compound; space group; method; result; measured
Nb2RuB2; Immm, #71; r²SCAN; "colour CIELAB (L*) 78; colour CIELAB (a*) 1; colour CIELAB (b*) 0.00; colour CIELAB (C*) 1"; -
Pt2Si; I4/mmm, #139; GGA-PBEsol; "density 15.14 g/cm³; energy above competing phases -75 meV/atom; states at Fermi level 0.25 per eV per atom"; density 16.268 g/cm³ (X-ray)
CdS(0001) covered by CoSi; -; r²SCAN; interface energy 1.70 J/m²; -
Fr2RbLuF6; Fm-3m, #225; HSE; calculated band gap 7.8 eV; -